Simulation summary

Calculations on Ba3Ge2N2 [P21/m] with r²SCAN+rVV10 yield a phonon contribution to the Helmholtz free energy (T = 50 K) of 34 meV/atom, a phonon contribution to the Helmholtz free energy (T = 100 K) of 29 meV/atom, a phonon contribution to the Helmholtz free energy (T = 200 K) of 8 meV/atom, a phonon contribution to the Helmholtz free energy (T = 298 K) of -24 meV/atom, a phonon contribution to the Helmholtz free energy (T = 600 K) of -164 meV/atom and a phonon contribution to the Helmholtz free energy (T = 1000 K) of -407 meV/atom. Calculations on V4CoIr3 [I4/mmm] with r2SCAN meta-GGA yield a Vzz at the V nucleus of 1.04 ×10²¹ V/m², a vanadium electric field gradient (EFG) asymmetry parameter of 0.79, a magnitude of e²qQ/h at the V site of 1.31 MHz, a highest pure quadrupole resonance frequency of vanadium of 0.263 MHz, a Vzz at the Co nucleus of 1.47 ×10²¹ V/m² and a cobalt electric field gradient (EFG) asymmetry parameter of 0.44. With r2SCAN meta-GGA, we obtain for TaB2 [Pmmn] an electronic DOS in a window of about ±0.2 eV centered on the Fermi energy of 0.448 states/eV per atom, an orientationally averaged unscreened plasma frequency of 4.720 eV and a mean ρ0 × λ over crystal directions of 10.70 10⁻¹⁶ Ω m². With HSE06 + SOC, we obtain for holes in ordered CdTe0.8S0.2 [R3m] a thermoelectric power at 300 K and a carrier density of 1e+18 cm⁻³ of 369 μV/K, a thermoelectric power at 300 K and a carrier density of 1e+19 cm⁻³ of 178 μV/K and a thermoelectric power at 300 K and a carrier density of 1e+20 cm⁻³ of 47 μV/K.